Calculated properties

Ba3Pt2Sn3 [Cmcm] was studied in r²SCAN, where its density of electronic states at εF equals 0.50 per eV per atom.